First-principles data

* Cr3Hf2Ta3C8 [P2/m], +4.5% strain applied along the [001] axis: PET-OMat-S (machine-learned potential) strain energy per atom 21.92 meV/atom, longitudinal stress in uniaxial tension (+) or compression (−) 15.20 GPa
* LaIrH6 [R-3m], (11-20) plane strained biaxially by -2.4%: GGA-PBEsol computed smallest direct gap 2.481 eV
* PdCuAuIn [Pmmm], at 1.5 GPa: r²SCAN a-axis length 3.854 angstrom, unit cell dimension b 3.962 angstrom, cell parameter along the c axis 4.166 angstrom, calculated density 12.58 g/cm3, average distance from each atom to its closest neighbor 2.763 angstrom, shortest bond length from Pd to its first coordination sphere 2.763 angstrom
* MgZnNI [Pnma], temperature: 600 K: r²SCAN frequency at 50% cumulative lattice thermal conductivity for 100 nm grains 63 cm⁻¹, frequency at 90% cumulative lattice thermal conductivity for 100 nm grains 360 cm⁻¹
* Tl2PbMnCl6 [P-1]: HSE largest sphere-integrated Mn moment magnitude 4.47 μB
* Sr3SiO [Pnma]: HSE06 + spin-orbit coupling intrinsic thermopower at 600 K with a scattering rate proportional to the density of states -282 μV/K, intrinsic thermopower at 900 K with a scattering rate proportional to the density of states -186 μV/K
* TiPt3Al [C2/c]: r²SCAN C11 350 GPa, C12 173 GPa, C13 146 GPa, C22 315 GPa, C23 157 GPa, C33 359 GPa
* Ni2PtO4 [Imma]: r²SCAN+U (remark: not an altermagnet) current spin polarization P (maximized over direction) 0.00 %, maximum altermagnetic spin splitting 0.00 eV, average altermagnetic spin splitting 0.000 eV
* GaSiO3 [P1]: HSE computed minimum vertical gap between the valence and conduction bands 4.64 eV
* Ac2IrBr [R-3m]: r²SCAN volume 33.6 Å³/atom
* LaAu4Sb [F-43m]: r²SCAN (remark: doubtful: the average over energy may be far from the value at the Fermi level itself, and can even change the other way) density of states within about 0.2 eV of the Fermi energy 0.249 states/eV per atom
* Bi2RhS4Cl [C2/m]: r²SCAN + spin-orbit coupling spin-splitting energy ΔE (VB) 0.00 meV, valence-band spin-splitting constant 0.00 eV Å, spin-splitting energy ΔE (CB) 0.00 meV, linear spin-splitting coefficient of the conduction band 0.00 eV Å
* Mg2AlGe [P21/m]: r²SCAN ε′(633 nm) 1.8, dielectric loss factor ε″ at 633 nm wavelength 44
* RbCu3TeSe [P3m1]: LDA E_f -0.25 eV per atom
* CaTiGe2O7 [C2]: HSE computed E_g 4.95 eV
* MgAl6O10 [Cm]: r²SCAN C44 94.5 GPa, C55 91.7 GPa, C66 135 GPa, C15 37.0 GPa, C25 -39.7 GPa, C35 -4.7 GPa